Calculated properties

La2Au2Sn (P4/mbm); DFT-r2SCAN; bulk modulus K 74 GPa
RuTi2C2N (P-3m1); DFT-PBEsol; bulk modulus K 300 GPa
InB3P4 (P-4m2); DFT-PBEsol; bulk modulus K 130 GPa
fcc Pd; DFT-PBE; bulk modulus K 168 GPa; vs measured: bulk modulus 180.8 GPa (300 K)
Ga2PAs (P3m1); PET-OMAD-S (machine-learned potential); bulk modulus K 70 GPa
CuAu-ordered CuAlSe2 (P-4m2); DFT-r2SCAN; bulk modulus K 73 GPa; vs measured: CuAlSe2 (chalcopyrite, I-42d): bulk modulus 84 GPa
Cs2HfBr4F2 (I4/mmm); r2SCAN+rVV10; bulk modulus K 13 GPa
ZrSi2N3 (P-3m1); DFT-PBEsol; bulk modulus K 249 GPa